KSrHgBi in F-43m; r2SCAN+rVV10 shifted to the HSE06 gap; direct absorption at 589 nm 110 per μm; efficiency of an ideal solar cell 0.5 μm thick by direct absorption 29.7 %
Li2CoFeO4 in C2/c; r2SCAN+U shifted to the HSE06 gap; direct absorption at 589 nm 0.00 per μm
LiHfCoSn in F-43m; r2SCAN shifted to the HSE06 gap; direct absorption at 589 nm 0.00 per μm; efficiency of an ideal solar cell 0.5 μm thick by direct absorption 13.5 %
Ba2PtTiO6 in Fm-3m; r2SCAN shifted to the HSE06 gap; direct absorption at 589 nm 0.00 per μm; efficiency of an ideal solar cell 0.5 μm thick by direct absorption 9.1 %
HgS in I-43m; r2SCAN+rVV10 shifted to the HSE06 gap; direct absorption at 589 nm 9.3 per μm; efficiency of an ideal solar cell 0.5 μm thick by direct absorption 29.0 %
CdO in Pm-3n; r2SCAN shifted to the HSE06 gap; direct absorption at 589 nm 10 per μm; efficiency of an ideal solar cell 0.5 μm thick by direct absorption 31.0 %